Calculated properties

With hybrid DFT (HSE06), we obtain for Mo5Ru3Ni2 [Cm] (at 10 GPa) a density of states within about 0.2 eV of the Fermi energy of 0.628 states/eV per atom.
With r2SCAN+rVV10, we obtain for V$_2$WSe$_2$S$_4$ [P3m1, no. 156] a magnitude of the V spin magnetic moment with spin-orbit coupling of 0.92 μB and a net spin magnetisation including spin-orbit coupling of 1.95 μB per formula unit.
With LDA+U, we obtain for ZnBi$_2$TiO$_6$ [R3, no. 146] an electron effective mass of 0.86 m₀.
Calculations on Ge$_4$SeS$_3$ [P$\bar{1}$, no. 2] with derived from G0W0@HSE06 yield a ΔE$_g$ (G₀W₀ − HSE06) of 0.29 eV.
Calculations on PtCo$_4$ [I4/m, no. 87] with PBEsol+DMFT yield a maximum long-time d-shell magnetic moment in the paramagnetic phase of 0.827 μB, a largest instantaneous d-shell moment m$_{inst}$ of 1.645 μB and a quasi-particle mass in units of the bare band mass of 2.273.
With hybrid DFT (HSE06), we obtain for Ir3Ru [P4/mmm] a density of states within about 0.2 eV of the Fermi energy of 0.715 states/eV per atom and a Fermi-surface average of v$_F$ of 7.901 10⁵ m/s.
With r2SCAN+U, we obtain for MgCoAs$_2$O$_7$ [P2$_1$/c, no. 14] an electric field gradient V$_{zz}$ at Mg of -0.85 ×10²¹ V/m², an EFG asymmetry parameter η at the Mg site of 0.60, a magnitude of C$_Q$(Mg) of 4.08 MHz, a maximum magnesium nuclear quadrupole resonance (NQR) frequency of 1.15 MHz, an electric field gradient V$_{zz}$ at Co of -8.43 ×10²¹ V/m² and an EFG asymmetry parameter η at the Co site of 0.68.
Calculations on NaAu$_2$ [Fd$\bar{3}$m, no. 227] with DFT (r2SCAN) yield a calculated electronic band gap E$_g$ with SOC included of 0.00 eV.
With r2SCAN+SOC, we obtain for BaLaAuTe3 [Cmcm] (remark: The undoped crystal's own electrons and holes change the coefficient by 10 μV/K or more up to 10¹⁸ per cm³ at 900 K, and the second set's often at heavier doping and lower temperature too. Those values hang on the gap, and on giving electrons and holes the same relaxation time. r2SCAN usually makes a gap too narrow. HSE06 gives these bands a gap of 1.17 eV) an intrinsic a-axis thermopower at 600 K of 31 uV/K, an intrinsic a-axis thermopower at 900 K of -73 uV/K, a Seebeck coefficient S$_b$ of the undoped material at 600 K of 168 uV/K, a Seebeck coefficient S$_b$ of the undoped material at 900 K of 93 uV/K, an undoped thermopower at 600 K with ∇T along c of 287 uV/K and an undoped thermopower at 900 K with ∇T along c of 227 uV/K.
Calculations on Fm$\bar{3}$m Co$_2$MnAl (110) deposited on F$\bar{4}$3m BAs (110) with r2SCAN+rVV10 (remark: this method failed a lab check: work of separation) yield an ideal work of separation of 2.78 J/m^2.
With DFT (r2SCAN), we obtain for Pd$_2$PtAu [P4/mmm, no. 123] a net spin moment of 0.24 μB per atom.
With rVV10, we obtain for ScPt$_2$Si [Cmcm, no. 63] a density of states within about 0.4 eV of the Fermi energy of 0.310 states/eV per atom.